Calculated properties

Crystal & Theory & Interfacial energy γ [J/m²] \\
\hline
Re$_{2}$P/InAlAs$_{2}$(001) contact & r2SCAN & 1.25 \\
PtSi/Si(110) contact, with interfacial Au & r2SCAN & 0.70 \\
TiN on AlGaAs2(110) & r2SCAN & 1.75 \\
SrSi/Ge(110) contact & r2SCAN & 0.0763 \\
NiGe/Si(110) contact & r2SCAN & 0.650 \\
Zr$_{2}$Si/Si(100) contact, with interfacial P & r2SCAN & 0.44 \\
Pb/Ge(110) contact & r2SCAN & 0.65 \\
Ta on β-Ga2O3(100) & r2SCAN & -1.61 \\
Nb$_{5}$Si$_{3}$/Ge(111) contact & r2SCAN & 1.18 \\